Simulation summary

wurtz-stannite Ag$_2$CdGeS$_4$ by r2SCAN+SOC (remark: The undoped crystal's own electrons and holes change the coefficient by 10 μV/K or more up to 10¹⁸ per cm³ at 900 K, and the second set's often at heavier doping and lower temperature too. Those values hang on the gap, and on giving electrons and holes the same relaxation time. r2SCAN usually makes a gap too narrow. HSE06 gives these bands a gap of 1.75 eV) => intrinsic Seebeck coefficient along the a axis at 600 K -436 uV/K, intrinsic Seebeck coefficient along the a axis at 900 K -314 uV/K, Seebeck coefficient S$_b$ of the undoped material at 600 K -800 uV/K, Seebeck coefficient S$_b$ of the undoped material at 900 K -548 uV/K, intrinsic S$_{cc}$(600 K) -806 uV/K, intrinsic S$_{cc}$(900 K) -545 uV/K
hexagonal YAl$_3$C$_3$ (space group P6$_3$/mmc, hexagonal) by r2SCAN+SOC (remark: The undoped crystal's own electrons and holes change the coefficient by 10 μV/K or more up to 10¹⁸ per cm³ at 300 K, up to 10¹⁹ at 600 K and up to 10²⁰ at 900 K, and the second set's often at heavier doping and lower temperature too. Those values, of which some even have their sign reversed, hang on the gap, and on giving electrons and holes the same relaxation time. r2SCAN usually makes a gap too narrow. HSE06 gives these bands a gap of 0.60 eV) => Seebeck coefficient S of the undoped material at 300 K -66 uV/K, Seebeck coefficient S of the undoped material at 600 K -76 uV/K, Seebeck coefficient S of the undoped material at 900 K -91 uV/K
wurtzite indium arsenide by r2SCAN+SOC (remark: The undoped crystal's own electrons and holes change the coefficient by 10 μV/K or more up to 10¹⁸ per cm³ at 300 K, up to 10¹⁹ at 600 K and up to 10¹⁹ at 900 K, and the second set's often at heavier doping and lower temperature too. Those values, of which some even have their sign reversed, hang on the gap, and on giving electrons and holes the same relaxation time. r2SCAN usually makes a gap too narrow. HSE06 gives these bands a gap of 0.36 eV) => intrinsic Seebeck coefficient along the a axis at 300 K -167 uV/K, intrinsic Seebeck coefficient along the a axis at 600 K -114 uV/K, intrinsic Seebeck coefficient along the a axis at 900 K -98 uV/K, intrinsic S$_{cc}$(300 K) -187 uV/K, intrinsic S$_{cc}$(600 K) -131 uV/K, intrinsic S$_{cc}$(900 K) -116 uV/K
hexagonal DyCuSn (space group P6$_3$/mmc, hexagonal) by HSE06 hybrid DFT => Seebeck coefficient S of the undoped material at 300 K -3 uV/K, Seebeck coefficient S of the undoped material at 600 K -7 uV/K, Seebeck coefficient S of the undoped material at 900 K -10 uV/K
orthorhombic HfPtSi (space group Pnma, orthorhombic) by HSE06+SOC => intrinsic Seebeck coefficient along the a axis at 300 K 28 uV/K, intrinsic Seebeck coefficient along the a axis at 600 K 51 uV/K, intrinsic Seebeck coefficient along the a axis at 900 K 44 uV/K, Seebeck coefficient S$_b$ of the undoped material at 300 K -27 uV/K, Seebeck coefficient S$_b$ of the undoped material at 600 K -38 uV/K, Seebeck coefficient S$_b$ of the undoped material at 900 K -39 uV/K
orthorhombic ordered BaTe$_{0.2}$Se$_{0.8}$ (space group Immm, orthorhombic) by r2SCAN+SOC => Seebeck coefficient S of the undoped material at 900 K -584 uV/K
Ba2SrSnO (space group Imma) by r2SCAN+SOC (remark: The undoped crystal's own electrons and holes change the coefficient by 10 μV/K or more up to 10¹⁹ per cm³ at 300 K, up to 10²⁰ at 600 K and up to 10²⁰ at 900 K, and the second set's often at heavier doping and lower temperature too. Those values, of which some even have their sign reversed, hang on the overlap, and on giving electrons and holes the same relaxation time. r2SCAN can close a real gap. HSE06 gives these bands no gap) => Seebeck coefficient S of the undoped material at 300 K -19 uV/K, Seebeck coefficient S of the undoped material at 600 K 6 uV/K, Seebeck coefficient S of the undoped material at 900 K 10 uV/K
BaCuScTeSe2 (space group Cmcm) by HSE06+SOC => Seebeck coefficient S of the undoped material at 600 K 175 uV/K, Seebeck coefficient S of the undoped material at 900 K 98 uV/K
hexagonal GST124 by r2SCAN+SOC (remark: The undoped crystal's own electrons and holes change the coefficient by 10 μV/K or more up to 10¹⁸ per cm³ at 300 K, up to 10¹⁹ at 600 K and up to 10²⁰ at 900 K, and the second set's often at heavier doping and lower temperature too. Those values hang on the gap, and on giving electrons and holes the same relaxation time. r2SCAN usually makes a gap too narrow. HSE06 gives these bands a gap of 0.21 eV) => Seebeck coefficient S of the undoped material at 300 K 20 uV/K, Seebeck coefficient S of the undoped material at 600 K 54 uV/K, Seebeck coefficient S of the undoped material at 900 K 45 uV/K
hexagonal NaNbSe$_2$ (space group P6$_3$/mmc, hexagonal) by r2SCAN+SOC (remark: The undoped crystal's own electrons and holes change the coefficient by 10 μV/K or more up to 10¹⁸ per cm³ at 600 K and up to 10¹⁹ at 900 K, and the second set's often at heavier doping and lower temperature too. Those values hang on the gap, and on giving electrons and holes the same relaxation time. r2SCAN usually makes a gap too narrow. HSE06 gives these bands a gap of 0.97 eV) => intrinsic Seebeck coefficient along the a axis at 600 K -39 uV/K, intrinsic Seebeck coefficient along the a axis at 900 K 5 uV/K
chalcopyrite ZnSnAs2 (space group I-42d) by r2SCAN+SOC (remark: The undoped crystal's own electrons and holes change the coefficient by 10 μV/K or more up to 10¹⁸ per cm³ at 600 K and up to 10¹⁹ at 900 K, and the second set's often at heavier doping and lower temperature too. Those values, of which some even have their sign reversed, hang on the gap, and on giving electrons and holes the same relaxation time. r2SCAN usually makes a gap too narrow. HSE06 gives these bands a gap of 0.71 eV) => Seebeck coefficient S of the undoped material at 300 K -392 uV/K, Seebeck coefficient S of the undoped material at 600 K -189 uV/K, Seebeck coefficient S of the undoped material at 900 K -131 uV/K
RuAsP (space group Pmn21) by r2SCAN+SOC (remark: The undoped crystal's own electrons and holes change the coefficient by 10 μV/K or more up to 10¹⁸ per cm³ at 600 K and up to 10¹⁹ at 900 K, and the second set's often at heavier doping and lower temperature too. Those values hang on the gap, and on giving electrons and holes the same relaxation time. r2SCAN usually makes a gap too narrow. HSE06 gives these bands a gap of 0.98 eV) => Seebeck coefficient S of the undoped material at 300 K 320 uV/K, Seebeck coefficient S of the undoped material at 600 K 126 uV/K, Seebeck coefficient S of the undoped material at 900 K 39 uV/K